DFT results

compound  space group  functional  result
Tl3CoCl5  P2221  r2SCAN+U+rVV10  mass density 5.88 g/cm^3; formation energy with respect to competing phases 36 meV per atom
CuTeSe  P3m1  r²SCAN  mass density 7.16 g/cm^3; E$_{coh}$ 2.91 eV per atom; total DOS at the Fermi energy 0.498 per eV per atom
NiLiF$_{3}$  R$\bar{3}$  r2SCAN+U  mass density 4.00 g/cm^3; formation energy with respect to competing phases 20 meV per atom
CuKTe  P6$_{3}$/mmc  GGA-PBE  mass density 4.29 g/cm^3; formation energy with respect to competing phases -22 meV per atom; E$_{coh}$ 2.87 eV per atom